Computed values

We ran r²SCAN on Zr2TiAgN (P4/mmm) and found that its logarithmic derivative of the magnetic moment with respect to volume is 1.95 and its bulk modulus of elasticity is 157 GPa.
When RbInP2O7 (P2_1/c) is calculated with r²SCAN, the density ρ is 3.82 g/cm^3.